{"formula": "monoclinic lithium promethium bismuth sulfide (Li3PmBi2S6)", "sg": "C2/m", "xc": "r²SCAN", "effective mass of holes at 11° to the a-axis [m_e]": 0.26, "m* of holes at 11° from the normal to (001) [m_e]": 0.92, "m*h,b [m_e]": 1.2}